r²SCAN + SOC gives conduction electrons in Ca$_{7}$NbSi$_{2}$N$_{9}$ [#11] a Seebeck coefficient at 600 K and a carrier concentration of 1e+18 cm⁻³ of -574 uV/K, a Seebeck coefficient at 600 K and a carrier concentration of 1e+19 cm⁻³ of -376 uV/K, a Seebeck coefficient at 600 K and a carrier concentration of 1e+20 cm⁻³ of -188 uV/K and a Seebeck coefficient at 600 K and a carrier concentration of 1e+21 cm⁻³ of -41 uV/K.

r²SCAN + SOC gives conduction electrons in Ba$_{3}$MoO$_{6}$ [#12] a Seebeck coefficient at 600 K and a carrier concentration of 1e+18 cm⁻³ of -643 uV/K, a Seebeck coefficient at 600 K and a carrier concentration of 1e+19 cm⁻³ of -446 uV/K, a Seebeck coefficient at 600 K and a carrier concentration of 1e+20 cm⁻³ of -261 uV/K and a Seebeck coefficient at 600 K and a carrier concentration of 1e+21 cm⁻³ of -113 uV/K.

HSE06 + SOC gives electrons in Li2TiF6 [P42/mnm] (remark: The electrons are so heavy that they may hop rather than move in bands, which the calculation assumes) a Seebeck coefficient at 600 K and a carrier concentration of 1e+18 cm⁻³ of -929 uV/K, a Seebeck coefficient at 600 K and a carrier concentration of 1e+19 cm⁻³ of -730 uV/K, a Seebeck coefficient at 600 K and a carrier concentration of 1e+20 cm⁻³ of -532 uV/K and a Seebeck coefficient at 600 K and a carrier concentration of 1e+21 cm⁻³ of -333 uV/K.

HSE06 + SOC predicts that conduction electrons in Y$_{2}$CrN$_{4}$ [#11] has a Seebeck coefficient at 600 K and a carrier concentration of 1e+18 cm⁻³ of -663 uV/K, a Seebeck coefficient at 600 K and a carrier concentration of 1e+19 cm⁻³ of -465 uV/K, a Seebeck coefficient at 600 K and a carrier concentration of 1e+20 cm⁻³ of -268 uV/K and a Seebeck coefficient at 600 K and a carrier concentration of 1e+21 cm⁻³ of -90 uV/K.

r²SCAN + SOC predicts that valence-band holes in CuIn$_{2}$PS$_{2}$ [#119] (remark: The undoped crystal's own electrons and holes change the coefficient by 10 μV/K or more up to 10¹⁸ per cm³ at 300 K, up to 10¹⁹ at 600 K and up to 10²⁰ at 900 K, and the second set's often at heavier doping and lower temperature too. Those values, of which some even have their sign reversed, hang on the gap, and on giving electrons and holes the same relaxation time. r2SCAN usually makes a gap too narrow. HSE06 gives these bands a gap of 0.97 eV) has a Seebeck coefficient at 600 K and a carrier concentration of 1e+18 cm⁻³ of -129 uV/K, a Seebeck coefficient at 600 K and a carrier concentration of 1e+19 cm⁻³ of 204 uV/K, a Seebeck coefficient at 600 K and a carrier concentration of 1e+20 cm⁻³ of 294 uV/K and a Seebeck coefficient at 600 K and a carrier concentration of 1e+21 cm⁻³ of 135 uV/K.

r²SCAN + SOC predicts that holes in KMgBO3 [P213] (remark: The holes are so heavy that they may hop rather than move in bands, which the calculation assumes) has a Seebeck coefficient at 600 K and a carrier concentration of 1e+18 cm⁻³ of 816 uV/K, a Seebeck coefficient at 600 K and a carrier concentration of 1e+19 cm⁻³ of 617 uV/K, a Seebeck coefficient at 600 K and a carrier concentration of 1e+20 cm⁻³ of 418 uV/K and a Seebeck coefficient at 600 K and a carrier concentration of 1e+21 cm⁻³ of 216 uV/K.

r²SCAN + SOC predicts that electrons in Na3AuO2 [P42/mnm] has a Seebeck coefficient at 600 K and a carrier concentration of 1e+18 cm⁻³ of -649 uV/K, a Seebeck coefficient at 600 K and a carrier concentration of 1e+19 cm⁻³ of -452 uV/K, a Seebeck coefficient at 600 K and a carrier concentration of 1e+20 cm⁻³ of -262 uV/K and a Seebeck coefficient at 600 K and a carrier concentration of 1e+21 cm⁻³ of -115 uV/K.

HSE06 + SOC predicts that electrons in Na3CaMg3AlF14 [R-3m] has a Seebeck coefficient at 600 K and a carrier concentration of 1e+18 cm⁻³ of -509 uV/K, a Seebeck coefficient at 600 K and a carrier concentration of 1e+19 cm⁻³ of -313 uV/K and a Seebeck coefficient at 600 K and a carrier concentration of 1e+20 cm⁻³ of -133 uV/K.

r²SCAN + SOC gives conduction electrons in SrLaMgNbO$_{6}$ [#82] a Seebeck coefficient at 600 K and a carrier concentration of 1e+18 cm⁻³ of -774 uV/K, a Seebeck coefficient at 600 K and a carrier concentration of 1e+19 cm⁻³ of -576 uV/K, a Seebeck coefficient at 600 K and a carrier concentration of 1e+20 cm⁻³ of -379 uV/K and a Seebeck coefficient at 600 K and a carrier concentration of 1e+21 cm⁻³ of -189 uV/K.

HSE06 + SOC gives valence-band holes in AgAlP$_{2}$S$_{6}$ [#5] a Seebeck coefficient at 600 K and a carrier concentration of 1e+18 cm⁻³ of 671 uV/K, a Seebeck coefficient at 600 K and a carrier concentration of 1e+19 cm⁻³ of 474 uV/K, a Seebeck coefficient at 600 K and a carrier concentration of 1e+20 cm⁻³ of 286 uV/K and a Seebeck coefficient at 600 K and a carrier concentration of 1e+21 cm⁻³ of 126 uV/K.

r²SCAN + SOC gives conduction electrons in Li$_{3}$Zn$_{2}$SbO$_{6}$ [#12] a Seebeck coefficient at 600 K and a carrier concentration of 1e+18 cm⁻³ of -475 uV/K, a Seebeck coefficient at 600 K and a carrier concentration of 1e+19 cm⁻³ of -280 uV/K and a Seebeck coefficient at 600 K and a carrier concentration of 1e+20 cm⁻³ of -112 uV/K.

r²SCAN + SOC predicts that conduction electrons in Ca$_{2}$ZnAsN [#11] (remark: The undoped crystal's own electrons and holes change the coefficient by 10 μV/K or more up to 10¹⁸ per cm³ at 900 K, and the second set's often at heavier doping and lower temperature too. Those values hang on the gap, and on giving electrons and holes the same relaxation time. r2SCAN usually makes a gap too narrow. HSE06 gives these bands a gap of 1.45 eV) has a Seebeck coefficient at 600 K and a carrier concentration of 1e+18 cm⁻³ of -707 uV/K, a Seebeck coefficient at 600 K and a carrier concentration of 1e+19 cm⁻³ of -510 uV/K, a Seebeck coefficient at 600 K and a carrier concentration of 1e+20 cm⁻³ of -313 uV/K and a Seebeck coefficient at 600 K and a carrier concentration of 1e+21 cm⁻³ of -132 uV/K.